Calculations on intermetallic ZrTiRu (Cmcm) with DFT-r2SCAN yield a L* value of 80, an a* (CIELAB colour) of 1, a b* value of 1 and a metric chroma C*ab of 1.

Calculations on Ta2FeNi (Amm2) with DFT-r2SCAN yield a L* value of 79, an a* (CIELAB colour) of 0.00, a b* value of 1 and a metric chroma C*ab of 1.